Computed values

PbPd2O4 in I4_1/a, #88 by HSE06 -> calculated energy gap 0.0 eV
K2NaLiPbO4 in Cm by HLE16 -> calculated energy gap 1.7 eV
Pb2SnSTe2 (11-20) surface in P3m1, #156, 11.0-Å-thick slab by PBEsol -> calculated energy gap 0.5 eV
Ga3In2Bi5 in I-4m2, +2.4% biaxial strain in the (100) plane by HSE06 -> calculated energy gap 0.0 eV
CuGa2AsTe2 in I-4m2, #119 by DD-r2SCANH with spin-orbit coupling -> calculated energy gap 0.7 eV
Cs2Al2BiAsH2 in P3m1, #156, superlattice period 1 + 1 by HSE06 -> calculated energy gap 0.6 eV
Zr2Pt2GaBi in I-42d, #122 by HSE06 -> calculated energy gap 1.3 eV
USiO4 in I41/amd by HSE06 -> calculated energy gap 3.1 eV